Crystal, Symmetry, Functional, Unit cell volume [Å³], Number of atoms in the cell
V5TcNi2, P-4m2, r2SCAN, 100.8, 8
Mg2IrAl3, P63/mmc, r2SCAN+D3(BJ)-ATM, 197.2, 12